DFT-r2SCAN run on Ag₃Pd₁₂Ge [P4/mmm, #123] finished: worst-axis resistivity scaling figure of merit ρ0 × λ = 9.96 ×10⁻¹⁶ Ω m², spin polarisation of the current = 4 %
DFT-r2SCAN run on GaIn₄Sr₅ [P4/mmm, #123] finished: real part ε1 of the complex permittivity for 633 nm light = -9.1, imaginary part of the dielectric function at 633 nm = 9.3
DFT-HSE06 run on SnPbMg2SeTe3 [Pm] finished: calculated bandgap energy = 1.50 eV
r2SCAN with HSE06 band edges run on MgZrN2 [R-3m], N vacancy, in the growth that favours it most (remark: further charges may be stable) finished: formation energy E_f of the defect with charge +3 for a Fermi level at the top of the valence band = -3.14 eV, formation energy E_f of the defect with charge +2 for a Fermi level at the top of the valence band = -2.26 eV, formation energy E_f of the defect with charge +1 for a Fermi level at the top of the valence band = -0.64 eV, formation energy E_f of the defect with charge 0 for a Fermi level at the top of the valence band = 1.40 eV
DFT-r2SCAN run on Sn₂Ga₃AgCa₃ [P6̄2m, #189] finished: enthalpy of formation = -0.51 eV per atom
DFT (LDA) run on Pt16BiSb [C2/m] (remark: doubtful: it includes the strain energy of another functional's geometry) finished: energy relative to the composition-weighted average of Pt₈Sb and Pt₈Bi in their I4/mmm forms = 0.977 meV/atom
r2SCAN+U+rVV10 run on VTl₂IBr₅ [Imm2, #44] finished: minimum vanadium–bromine bond distance d_min = 2.46 angstrom, minimum vanadium–iodine bond distance d_min = 2.74 angstrom, minimum thallium–iodine bond distance d_min = 3.58 angstrom
r2SCAN with HSE06 band edges run on epsilon-Bi₂O₃, C substituting for O, 8e position (0.13, 0.06, 0.83), grown under conditions most conducive to this defect (remark: further charges may be stable) finished: formation energy E_f of the defect with charge -2 for a Fermi level at the top of the valence band = 9.65 eV